Calculated properties

compound, symmetry, method, remark, ΔEf [eV per atom]
trigonal ScZrTi, "P-3m1, no. 164", DFT (r2SCAN), -, 0.08
tetragonal CaGaN, "P4/mmm, no. 123", DFT (r2SCAN), -, -0.56
rhombohedral BaIrZnIn, "R3m, no. 160", vdW-DF3-opt2, doubtful: it includes the strain energy of another functional's geometry, -0.28
Ti2AsTe2, R-3m, DFT (r2SCAN), -, -0.92
monoclinic Ba5La, "Cm, no. 8", DFT (r2SCAN), -, 0.04
trigonal Nb6CN2, "P-31m, no. 162", MS-PBEl, -, -0.78
tetragonal ordered Sn0.1Si0.9, "I-4, no. 82", r²SCAN+rVV10, -, 0.04
tetragonal Hf3Si2, "P4/mbm, no. 127", "BEEF-vdW, with its ensemble's spread", -, -0.78
Tb2CTe, P63/mmc, DFT (r2SCAN), -, -1.09
Ga3AlN3Sb, Cm, DFT (PBEsol), -, -0.22
rhombohedral V3N2, "R-3c, no. 167", DFT (r2SCAN), -, -1.15
Y6Ga2N, Fm-3m, hybrid DFT (HSE06), -, -0.68
tetragonal BaRu2AsP, "I4mm, no. 107", DFT (r2SCAN), -, -0.95
orthorhombic Cs2RbAu7, "Cmmm, no. 65", DFT (r2SCAN), -, -0.32
monoclinic Ni5Co2Cu4, "Cm, no. 8", DFT (r2SCAN), doubtful: it includes the strain energy of another functional's geometry, 0.07
monoclinic Rb5TlC2O6F2, "Pm, no. 6", SevenNet-0 (machine-learned potential), -, -1.88